Compound & Symmetry & Functional & Vibrational entropy (50 K) [J/(mol K)] & Vibrational entropy (100 K) [J/(mol K)] & Vibrational entropy (200 K) [J/(mol K)] & Vibrational entropy (298 K) [J/(mol K)] & Vibrational entropy (600 K) [J/(mol K)] & Vibrational entropy (1000 K) [J/(mol K)] \\
\hline
orthorhombic nickel diantimonide (NiSb2) & Pnnm, #58 & r²SCAN & 11.7 & 37.8 & 79.8 & 107.4 & 158.4 & 196.5 \\
triclinic AgP15 & P-1, #2 & r2SCAN+rVV10 & 42 & 115 & 264 & 387 & 640 & 838 \\
EuSnSbO6 & P312 & r²SCAN & 13.5 & 45.9 & 115.2 & 176.4 & 310.5 & 419.4 \\
rhombohedral Mg2CoF6 & R3, #146 & r2SCAN+U & 9.0 & 39.6 & 117.9 & 185.4 & 326.7 & 437.4 \\
orthorhombic potassium metaarsenate (KAsO3) & P212121, #19 & r²SCAN & 18.5 & 47.5 & 95.0 & 130.5 & 204.5 & 264.5 \\
orthorhombic BiCu2O2(PO4) & Pnma, #62 & r²SCAN & 18 & 59 & 139 & 205 & 349 & 468 \\
monoclinic MnP2O8 & C2/c, #15 & r2SCAN+U & 8 & 32 & 95 & 153 & 296 & 422 \\
orthorhombic Ag2GeTe3 & Cmc21, #36 & r2SCAN+rVV10 & 66.6 & 135.6 & 226.8 & 283.8 & 387.0 & 462.6 \\
Rb3Mo2Br9 & P63/mmc & r2SCAN+U+rVV10 & 154 & 323 & 536 & 671 & 910 & 1088 \\
orthorhombic YAlC & Cmcm, #63 & r2SCAN+rVV10 & 2.4 & 13.2 & 38.7 & 60.6 & 106.8 & 143.7 \\
monoclinic potassium dithioferrate (KFeS2) & C2/c, #15 & r²SCAN & 18.8 & 50.4 & 100.4 & 135.2 & 201.6 & 252.0 \\
cubic Ca4As2Te & Fd-3m, #227 & r2SCAN+rVV10 & 36.4 & 98.0 & 195.3 & 260.4 & 379.4 & 467.6 \\